compound	symmetry	method	result
Na2InPuBr6	R3, #146	r²SCAN+rVV10	cell volume (hexagonal axes, 30 atoms) 985.2 Å³
Ga4AlAs5	Cm	MACE-MPA-0 (machine-learned potential)	unit cell volume (20 atoms) 471.5 Å³
BeMoO4	I-4, #82	DFT (r2SCAN)	volume of the unit cell 229.2 Å³; number of formula units Z 2; volume per atom 19.10 Å³
In4AlGaAs4Sb2	C2/m, #12	DFT (r2SCAN)	cell volume V (24 atoms) 555.6 Å³